Crystal  Symmetry  Case  Functional  Result
triclinic C8H36N4O16P4  P-1, no. 2  -  r²SCAN+rVV10  average C Bader charge -0.08 e; average H Bader charge 0.39 e; average P Bader charge 3.65 e; average O Bader charge -1.45 e; average N Bader charge -1.16 e
orthorhombic sodium triniobate  Ibam, no. 72  neutral oxygen vacancy, O-rich  r2SCAN  E_f 3.88 eV
triclinic trinickel bis(arsenate)  P-1, no. 2  at 600 K  r²SCAN+U  κL,a 2.8 W/mK; b-axis lattice thermal conductivity 2.7 W/mK; lattice part of the thermal conductivity along c 2.5 W/mK
orthorhombic intermetallic Ta2Mn3Al  Cmmm, no. 65  -2.4% biaxial strain in the (001) plane  PBEsol  DOS near EF (about ±0.2 eV) 0.751 states/eV per atom; spin polarisation of the electronic states near the Fermi level -66.08 %; maximum spin magnetic moment on a single atom 0.722 Bohr magnetons; avg. in-plane stress (+ = tension) -10.29 GPa